Calculations on Sr₂Ca₃As₄ (P2₁/c) (T/K = 300) with r²SCAN+rVV10 yield a median MFP of heat-carrying phonons of 21 nm, a thermal-conductivity-weighted median phonon group velocity of 2.4 km s⁻¹ and a κ-weighted median phonon relaxation time of 7.8 ps.